{"formula": "Cs2TlNpCl6", "sg": "Pmmn, #59", "xc": "r2SCAN+U", "size of the spin moment per neptunium atom with spin-orbit interaction included [Bohr magnetons]": 3.56, "net spin moment μS from a spin-orbit calculation [μB per formula unit]": 3.88}
{"formula": "InGaS3", "sg": "Cmc21, #36", "xc": "r2SCAN+rVV10", "effective mass of holes in the b direction [m_e]": 0.58, "hole effective mass along a [m_e]": 1.1, "mh* along c [m_e]": 2.6}
{"formula": "NpAm2O6", "sg": "P-3m1, #164", "xc": "HSE", "theoretical spin-resolved band gap (one channel) [eV]": 4.00}
{"formula": "Zr2Cr4Si5", "sg": "Ibam, #72", "case": "(110) surface plane, top layer Si, then Si and, on the other side, top layer Si, then Si and 3 Cr", "xc": "r²SCAN", "average surface energy [J m⁻²]": 1.82, "mean direction-averaged surface stress (tensile positive) [N/m]": 1.1}
{"formula": "CaPt2Ga2", "sg": "P4/nmm", "case": "neutral Pt-on-Ca antisite, 30-atom cell, from the pure elements", "xc": "LDA", "remark": "doubtful: it includes the strain energy of another functional's geometry", "energy of formation [eV]": 3.38}
{"formula": "ZnS2O6·6H2O", "sg": "P-1, #2", "xc": "r2SCAN+rVV10", "n-type DOS effective mass [m_e]": 1.6, "effective density of states for electrons at T = 300 K [cm⁻³]": 5.1e+19, "splitting between the lowest and second-lowest conduction bands [eV]": 0.64, "effective mass of holes [m_e]": 8.9, "hole density-of-states effective mass [m_e]": 12, "effective density of states for holes at T = 300 K [cm⁻³]": 1.1e+21}
{"formula": "Re on AlGaAs2(110)", "xc": "r2SCAN with HSE06 band edges", "remark": "this method failed a lab check: a barrier's change between two contacts on one III–V crystal; this method failed a lab check: a barrier's change between two nitrides or other such compounds on Si or Ge", "electron injection barrier [eV]": 0.606, "hole injection barrier [eV]": 1.13}
{"formula": "Ac2Fe2Ge2C", "sg": "C2/m", "xc": "r²SCAN", "density of states at the Fermi level with spin-orbit coupling [per eV per atom]": 0.12}
{"formula": "CsK4H5", "sg": "C2/m, #12", "case": "(100) surface plane, 11.7 Å thick film", "xc": "GGA-PBEsol", "VBM depth below vacuum [eV]": 3.74}
{"formula": "PSeS3", "sg": "P21/c", "xc": "r2SCAN+rVV10", "theoretical monolayer band gap [eV]": 2.12, "theoretical lowest single-layer direct bandgap [eV]": 2.15}
{"formula": "SrDy2O4", "sg": "Pnma, #62", "xc": "r²SCAN", "atomic volume [Å³/atom]": 14.6}
{"formula": "Nd4Sb3", "sg": "I-43d", "xc": "r2SCAN+rVV10", "density of states at the Fermi level with spin-orbit coupling [per eV per atom]": 1.00}
{"formula": "RbCdScS3", "sg": "P21/m, #11", "xc": "r²SCAN", "band gap Eg neglecting spin-orbit coupling (r2SCAN) [eV]": 2.48}
{"formula": "Ba2CeZnS5", "sg": "Cmc21, #36", "xc": "r2SCAN+rVV10", "principal component of the electric field gradient at the cerium site [×10²¹ V/m²]": 9.49, "EFG asymmetry (Ce)": 0.54, "principal component of the electric field gradient at the zinc site [×10²¹ V/m²]": 5.65, "EFG asymmetry (Zn)": 0.64, "Zn quadrupolar coupling constant CQ (absolute value) [MHz]": 16.7, "highest Zn NQR frequency [MHz]": 4.68}
{"formula": "V4OF11", "sg": "P1, #1", "xc": "r2SCAN+U and HSE06", "electronic contribution to the dielectric constant": 2.76, "lattice contribution to the permittivity ε_latt": 3.93, "refractive index": 1.66, "n_max − n_min": 0.159, "reflectance R (hν < Eg)": 0.062, "electronic polarizability [Å³ per formula unit]": 17.5}
{"formula": "Cr2RuC", "sg": "R3m", "xc": "r²SCAN", "average Cr Bader charge [e]": 1.02, "average Ru Bader charge [e]": -0.55, "average C Bader charge [e]": -1.49}
{"formula": "BaAu3Ga", "sg": "I4mm, #107", "xc": "r²SCAN", "ratio of absorption cross-section to particle volume for a small sphere suspended in water at wavelengths of 400 to 700 nm [μm²/μm³]": 23, "ratio of absorption cross-section to particle volume for a small sphere suspended in water at wavelengths of 700 to 1350 nm [μm²/μm³]": 6.6}
{"formula": "CaAgRhH6", "sg": "F-43m, #216", "case": "uniaxial strain ε = -1.5% along [001]", "xc": "vdW-DF2", "total energy per atom referenced to zero strain [meV/atom]": 0.492, "σ_uniaxial (tensile > 0) [GPa]": -0.868}
{"formula": "CrSiS3", "sg": "R-3, #148", "xc": "r2SCAN+rVV10 and HSE06", "low-frequency dielectric constant": 8.7}
{"formula": "BaRhCu2", "sg": "R-3m, #166", "xc": "r²SCAN", "shear modulus of elasticity [GPa]": 23.8, "elastic modulus [GPa]": 64.2, "Poisson coefficient": 0.35, "density [g/cm3]": 7.06, "hydrostatic bulk modulus [GPa]": 67.0, "universal elastic anisotropy index": 7.8}
{"formula": "wurtzite-stannite Cu2MnSiS4", "case": "Te replacing S (TeS) (site 2 of 3), on 1 of 16 sublattice sites", "xc": "PBEsol+DMFT", "largest screened d-shell local moment in the paramagnetic phase [Bohr magnetons]": 4.779, "instantaneous d-shell moment (maximum over sites) [Bohr magnetons]": 4.803}
{"formula": "MgHg2CdS4", "sg": "I-42m", "xc": "r2SCAN + spin-orbit coupling", "remark": "The undoped crystal's own electrons and holes change the coefficient by 10 μV/K or more up to 10¹⁸ per cm³ at 900 K, and the second set's often at heavier doping and lower temperature too. Those values hang on the gap, and on giving electrons and holes the same relaxation time. r2SCAN usually makes a gap too narrow. HSE06 gives these bands a gap of 1.74 eV", "σaa/τ at zero doping and T = 600 K [×10¹⁸ per Ω m s]": 8.4e-05, "σaa/τ at zero doping and T = 900 K [×10¹⁸ per Ω m s]": 0.0066, "intrinsic c-axis conductivity normalised by the relaxation time τ at 600 K [×10¹⁸ per Ω m s]": 7.7e-05, "intrinsic c-axis conductivity normalised by the relaxation time τ at 900 K [×10¹⁸ per Ω m s]": 0.0061}
{"formula": "VFeAs2", "sg": "Pmc21", "xc": "r²SCAN", "bulk modulus K [GPa]": 86}
{"formula": "Nb5Te8", "sg": "P312, #149", "xc": "r2SCAN+rVV10", "niobium 4d occupation number per atom": 4.4, "Nb 4d-band center vs. EF (occupied states) [eV]": -2.35, "tellurium 5s occupation number per atom": 1.7, "Te 5s-band center vs. EF (occupied states) [eV]": -11.65, "tellurium 5p occupation number per atom": 4.2, "Te 5p-band center vs. EF (occupied states) [eV]": -3.35}
{"formula": "CuGaCrO4", "sg": "Imma, #74", "xc": "r2SCAN+U", "highest magnetic moment on any atom [Bohr magnetons]": 2.43, "magnetization [T]": 0.00, "energy change from FM to the most stable non-FM ordering [meV per magnetic atom]": -27}
{"formula": "Na4Ca2SnP4", "sg": "Cc, #9", "xc": "r2SCAN+rVV10", "atomic volume [Å³/atom]": 24.3}
{"formula": "MgIrF6", "sg": "R-3, #148", "xc": "r²SCAN", "⟨μ_spin(Ir)⟩ including induced moments [Bohr magnetons]": 1}
{"formula": "Bi2TiO5", "sg": "Pnma, #62", "xc": "r²SCAN", "remark": "has imaginary modes; without LO-TO splitting", "highest Γ-point phonon frequency [1/cm]": 815}
{"formula": "Co2ZnC", "sg": "R-3m, #166", "xc": "r²SCAN", "real dielectric function ε1(633 nm)": 6.5, "ε2 at 633 nm": 15}
{"formula": "Ce2MnO4", "sg": "Fd-3m", "xc": "r2SCAN+U", "atomic volume [Å³/atom]": 16.7}
{"formula": "Ti4GaB6", "sg": "Cmmm, #65", "case": "(010) surface plane", "xc": "GGA-PBEsol", "surface energy per unit area [J m⁻²]": 1.83}
{"formula": "BiMg2GaO6", "sg": "R3, #146", "xc": "r²SCAN", "remark": "signs depend on the cell's orientation", "nonlinear optical coefficient d33 [pm/V]": 13.5, "nonlinear optical coefficient d22 [pm/V]": -6.42, "nonlinear optical coefficient d11 [pm/V]": 5.58, "nonlinear optical coefficient d31 [pm/V]": 1.20}